Simulation summary

U2Mo (space group I4/mmm) was studied in DFT (PBE), where its cell volume V (6 atoms) equals 114.1 Å³ and its volume per atom equals 19.02 Å³.
KRb5Ag2Br4 (space group No. 12) was studied in PET-MAD-S 1.6 (machine-learned potential), where its cell volume V equals 1015 Å³, its number of atoms in the cell equals 24 and its volume per atom equals 42.30 Å³.
Within hybrid DFT (HSE06), Mg2Hg2Se3S (space group Pm) is found to have a cell volume V of 215.4 Å³ and a number of formula units Z of 1.
Within r2SCAN+rVV10, Li2HgBr4 (space group No. 227) is found to have a cell volume V (Z = 8) of 1435 Å³.
CaNi4Si2 (space group No. 140) was studied in PET-OMat-S (machine-learned potential), where its cell volume V (28 atoms) equals 381.1 Å³.
MoFe2B4 (space group No. 71) was studied in SevenNet-l3i5 (machine-learned potential), where its cell volume V equals 116.5 Å³ and its number of atoms in the cell equals 14.
Within DFT (PBE), MnRhAs (space group P4/nmm) is found to have a cell volume V (Z = 2) of 91.68 Å³.
CsCl2 (space group No. 139) was studied in MACE-MPA-0 (machine-learned potential), where its cell volume V (Z = 4) equals 515.2 Å³.
Within DFT (r2SCAN), LiBa2In (space group No. 225) is found to have a cell volume V (16 atoms) of 637.6 Å³.
Mn4FeGe3 (space group No. 162) was studied in DFT (r2SCAN), where its cell volume V (Z = 2) equals 221.8 Å³.
Pd2AuIn (space group No. 123) was studied in DFT-LDA, where its cell volume V (Z = 1) equals 63.43 Å³.
FeNi2Ga (space group No. 123) was studied in DFT (r2SCAN) (remark: doubtful), where its cell volume V (4 atoms) equals 46.64 Å³ and its volume per atom equals 11.66 Å³.
Within r2SCAN+rVV10, Se (space group No. 148) is found to have a cell volume V (hexagonal axes, 18 atoms) of 489.2 Å³.
Within DFT (r2SCAN), RbEuAs2O7 (space group No. 146) is found to have a cell volume V (hexagonal axes, Z = 3) of 607.5 Å³.
AgSnBi (space group No. 166) was studied in MACE-MPA-0 (machine-learned potential), where its cell volume V (hexagonal axes, 18 atoms) equals 542.9 Å³.
Within DFT (r2SCAN), InAlSe2 (space group No. 119) is found to have a cell volume V of 207.4 Å³ and a number of formula units Z of 2.